crystal	symmetry	system	theory	remark	result
titanite-type CaGe2O5	C2/c, monoclinic	Ca interstitial, in the growth limit that most favours this defect	r2SCAN with HSE06 band edges	further charges may be stable	formation energy with Fermi level in mid gap 3.55 eV
Na5LaW4O16	I4_1/a, tetragonal	-	r²SCAN	-	electron density of states mass 5.3 m_e; effective density of conduction states at 300 K 3e+20 per cm³; distance to the next conduction band 0.01 eV; hole mass 13 m_e; hole density of states mass 15 m_e; effective density of valence states at 300 K 1.4e+21 per cm³
LaCoC2	Cc, monoclinic	neutral C vacancy, 4a site (0.48, 0.08, 0.92), C-rich conditions	r²SCAN	-	formation energy 1.90 eV
BaRhSn	P213	-	r²SCAN	-	states at the Fermi level per eV per atom of its element (Ba 5d) 0.55; states at the Fermi level per eV per atom of its element (Rh 4d) 0.70; states at the Fermi level per eV per atom of its element (Sn 5s) 0.065; states at the Fermi level per eV per atom of its element (Sn 5p) 0.83